Calculated properties

When HgFe$_2$(AsO$_4$)$_2$(OH)$_2$ in #14 is calculated with HSE06, on the structure from r²SCAN+U, of the electrons alone, at long wavelengths, the refractive index in HSE06 is 1.942 and the birefringence in HSE06 is 0.059.